Calculated properties

Compound & Space group & Theory & Remark & Result \\
\hline
Ba3AlSn2 & Pnma, #62 & r²SCAN & - & Vzz at the Al nucleus 0.62 ×10²¹ V/m²; electric field gradient asymmetry η at the aluminum nucleus 0.53; abs(CQ) for Al 2.21 MHz; Al NQR frequency ν_NQR (highest line) 0.632 MHz \\
a-Sb41Te31Se28 & - & r2SCAN+rVV10 & a learned potential made the glass & mean Born effective charge of antimony 3.47 e; mean Born effective charge of selenium -2.66 e; mean Born effective charge of tellurium -2.22 e \\